DFT results

| Compound | Space group | Method | Remark | Result |
|---|---|---|---|---|
| trigonal NiGa2S4 (nickel gallium sulfide) | P-3m1 | r²SCAN+rVV10 | - | bulk modulus K 46 GPa |
| monoclinic LaBa3S4 | P2/c | r²SCAN+rVV10 | - | S a-axis RMS displacement at 298 K 0.099 angstrom; rms displacement u_rms of S along [010] at T = 298 K 0.098 angstrom; u_rms of S along c at 298 K 0.100 angstrom |
| LuYO4 | Cm | PBEsol | doubtful | electron band mass 4.26 m_e |
| orthorhombic GaLaCaGe | Amm2 | r2SCAN | - | DOS(E_F) 0.38 per eV per atom |
| CsK2I3 | P-3m1 | HSE06 | - | calculated band-gap energy 4.84 eV |
| orthorhombic CaK2Br4 | Pbam | HSE06 | - | calculated minimum direct band gap 5.59 eV |
| rhombohedral Cd2Sc2C | R-3m | r2SCAN | - | ε_1 at 633 nm -5.7; imaginary part of the dielectric function at 633 nm 20 |
| orthorhombic Mn6C2O | Cmmm | PBEsol | - | formation energy per atom -0.22 eV/atom |